Computed values

Within DFT (r2SCAN), dreyerite (BiO₄V) (+1.5% uniaxial strain along [001]) is found to have a mean transverse strain ε_trans of -0.521 %.
Al₄As₃Ga₂N₃ (space group P3m1, #156) (-1.6% uniaxial strain along [1-100]) was studied in DFT-PBEsol, where its mean transverse strain ε_trans equals 0.472 %.
Ni₇PtSn₈ (space group P3̄m1, #164) (-0.75% uniaxial strain along [1-100]) was studied in DFT (r2SCAN), where its mean transverse strain ε_trans equals 0.258 %.
Within DFT (r2SCAN), LiO (space group P6̄2m, #189) (+3% uniaxial strain along [1-100]) is found to have a mean transverse strain ε_trans of -0.420 %.
Sc6RuTe2 (space group P-62m) (-0.75% uniaxial strain along [1-100]) was studied in DFT (r2SCAN), where its mean transverse strain ε_trans equals 0.600 %.
Within DFT (r2SCAN), Al₂AsP (space group P4̄m2, #115) (+1.2% uniaxial strain along [001]) is found to have a mean transverse strain ε_trans of -0.382 %.
AgI₄Li₂Na (space group I4̄2m, #121) (-4.5% uniaxial strain along [110]) was studied in DFT (r2SCAN), where its mean transverse strain ε_trans equals 1.645 %.
MgZnO2 (space group P-4m2) (-1% uniaxial strain along [001]) was studied in DFT (r2SCAN), where its mean transverse strain ε_trans equals 0.426 %.
Within DFT (r2SCAN), Ga₂PSb (space group R3m, #160) (+1.2% uniaxial strain along [0001]) is found to have a mean transverse strain ε_trans of -0.219 %.
Within DFT (r2SCAN), V2SiO5 (space group I41/amd) (-4.5% uniaxial strain along [001]) is found to have a mean transverse strain ε_trans of 1.167 %.
Within r²SCAN+D3(BJ), PtS₃Se₃Sn₂ (space group P3m1, #156) (+1.2% uniaxial strain along [0001]) is found to have a mean transverse strain ε_trans of -0.103 %.
h-N₃W₂ (+3.6% uniaxial strain along [0001]) was studied in r²SCAN+D3(BJ), where its mean transverse strain ε_trans equals -0.055 %.
Within DFT (r2SCAN), Sc4PdPt2Ga (space group R-3m) (-0.75% uniaxial strain along [0001]) is found to have a mean transverse strain ε_trans of 0.227 %.